Computed values

hybrid DFT (HSE06) run on 4H-SiC in P63mc, hydrogen-scandium pair (H_i–Sc_Si) (remark: shallow levels aren't counted) finished: highest stable charge = 0 e, lowest stable charge = -2 e
hybrid DFT (HSE06) run on HfO2 in Pca21, Al on Hf's site next to La on Hf's site (remark: the host may rearrange around Al_Hf–La_Hf(+1); shallow levels aren't counted) finished: highest stable charge = 1 e